Task: estimate the DFT (PBEsol) result for ordered Ga₀.₈Al₀.₂N [I4̄m2] (on the lattice of In4AlN5).
Answer: lowest zone-center optical phonon frequency (negative if imaginary) 98.13 cm^-1

Task: estimate the r2SCAN meta-GGA result for defect chalcopyrite HgIn2Te4 [I-4].
Answer: crystallographic density D_x 6.15 g/cm³, decomposition energy (negative if stable) -16 meV per atom and crystal binding energy relative to isolated atoms 2.46 eV/atom
Experimentally, it has a density of 6.3 g/cm³ (defect chalcopyrite (uncertain)).

Q: What does r2SCAN+U+rVV10 give for NH₄CoPO₄·6H₂O [Pmn2₁] (remark: not an altermagnet)?
A: The current spin polarization along the optimal direction is 0.00 %, the maximal altermagnetic spin-splitting energy is 0.00 eV and the mean altermagnetic spin-splitting energy ⟨ΔE⟩ is 0.000 eV.

Q: What does r2SCAN meta-GGA give for La₂RuSn₂ [C2/m]?
A: The D(E_F) is 0.69 per eV per atom.

Q: What does r2SCAN meta-GGA give for Zr₄RuRh₃ [P4/mmm]?
A: The reflectivity (450 nm) is 39 %, the reflectivity (550 nm) is 40 %, the reflectivity (633 nm) is 49 % and the reflectivity (650 nm) is 50 %.

Task: estimate the PBEsol+DMFT result for ordered BaVNiAs₀.₅P₁.₅ [C2].
Answer: long-time d-shell moment in the paramagnet (maximum over sites) 0.853 Bohr magnetons, largest instantaneous d-shell moment m_inst 2.036 Bohr magnetons and quasiparticle mass renormalization 1.796

Q: What does PET-MAD-S 1.6 (machine-learned potential) give for SrYPt₂ [Amm2]?
A: The lowest zone-center optical phonon frequency (negative if imaginary) is 70.28 cm^-1.

Q: What does r2SCAN+U give for CoMnO₄ [P1̄]?
A: The theoretical band gap is 0.5 eV.